Simulation summary

compound & symmetry & system & functional & remark & result \\
\hline
hexagonal WC & P-6m2 & +2.4% strain applied along the [0001] axis & MACE-MPA-0 (machine-learned potential) & - & E(ε) − E(0) 14.26 meV per atom; σ (uniaxial, tension positive) 18.88 GPa \\
Cu & Fm-3m & +0.75% biaxial strain in the (001) plane & SevenNet-l3i5 (machine-learned potential) & - & E(ε) − E(0) 0.406 meV per atom; mean in-plane normal stress in the tension-positive convention 0.716 GPa \\
MgZnO2 & R-3m & +0.75% biaxial strain in the (11-20) plane & rigid-ion Morse (force field) & - & E(ε) − E(0) 1.160 meV per atom; mean in-plane normal stress in the tension-positive convention 2.639 GPa \\
Sb2S3 & C2/m & -3% biaxial strain in the (001) plane & MACE-MPA-0+D3(BJ) (machine-learned potential) & - & E(ε) − E(0) 8.951 meV per atom; mean in-plane normal stress in the tension-positive convention -2.058 GPa \\
L12 MgAg3 & - & under biaxial strain of -1.6% in the (001) plane & PBE & doubtful & E(ε) − E(0) 1.906 meV per atom \\
CoAl3 & P4/mmm & +0.8% biaxial strain in the (001) plane & PET-OMat-S (machine-learned potential) & - & E(ε) − E(0) 1.647 meV per atom; mean in-plane normal stress in the tension-positive convention 2.326 GPa \\
GeSi3 & P-4m2 & +1.5% shear strain between [110] and [001] & LAK & - & E(ε) − E(0) 1.236 meV per atom; shearing stress 1.248 GPa \\
KCu4Se3 & P4/mmm & +2.4% strain applied along the [100] axis & MACE-MPA-0 (machine-learned potential) & - & E(ε) − E(0) 1.569 meV per atom; σ (uniaxial, tension positive) 1.011 GPa \\
zinc-blende BP & - & [111] axis strained by +1.5%, remaining dimensions unchanged & r2SCAN & - & E(ε) − E(0) 3.352 meV per atom; σ (uniaxial, tension positive) 6.245 GPa \\
InGaAlN3 & P3m1 & under biaxial strain of -2.4% in the (0001) plane & LAK & - & E(ε) − E(0) 17.70 meV per atom; mean in-plane normal stress in the tension-positive convention -9.374 GPa \\
anti-NiAs-type NbN & - & under biaxial strain of -1% in the (0001) plane & SevenNet-0 (machine-learned potential) & - & E(ε) − E(0) 2.372 meV per atom; mean in-plane normal stress in the tension-positive convention -3.381 GPa \\
GaAlN2 & P4/mmm & +1.5% uniaxial strain along [110], other dimensions held & PET-OMat-S (machine-learned potential) & - & E(ε) − E(0) 2.041 meV per atom; σ (uniaxial, tension positive) 4.725 GPa \\
wurtzite GaN & P6_3mc & [0001] axis strained by -3%, remaining dimensions unchanged & GFN1-xTB (tight binding) & - & E(ε) − E(0) 7.698 meV per atom; σ (uniaxial, tension positive) -6.476 GPa \\
ordered Sc0.5Al0.5N & P3m1 & under biaxial strain of +2.4% in the (0001) plane & AM05 & - & E(ε) − E(0) 6.885 meV per atom; mean in-plane normal stress in the tension-positive convention 3.222 GPa \\
YSeH & P-6m2 & [11-20] axis strained by +2.4%, remaining dimensions unchanged & optB86b-vdW & - & E(ε) − E(0) 4.834 meV per atom; σ (uniaxial, tension positive) 3.931 GPa \\
rock-salt NbC & - & under biaxial strain of -1.6% in the (001) plane & MEAM (force field) & - & E(ε) − E(0) 11.76 meV per atom; mean in-plane normal stress in the tension-positive convention -10.27 GPa \\